* tetragonal V2ReRu (space group P4/mmm, #123): r2SCAN magnitude of m_s(V) with SOC 0.41 μB, magnitude of m_s(Re) with SOC 0.18 μB, net μ_spin (SOC) 0.62 μB per formula unit
* monoclinic Rb2HgAuCl6 (space group C2/m, #12): r²SCAN+rVV10 magnitude of m_s(Au) with SOC 0.40 μB
* Li3Rh2US6 (space group C2/m): r2SCAN magnitude of m_s(U) with SOC 1.83 μB
* monoclinic CrRh3Ir6 (space group P21/m, #11): r2SCAN magnitude of m_s(Cr) with SOC 2.21 μB